Simulation summary

r2SCAN+U gives the (11-20) surface of CrWF6 (space group R-3) (ending in F over F and F, from the bulk band edges) a surface electron affinity of 4.39 eV.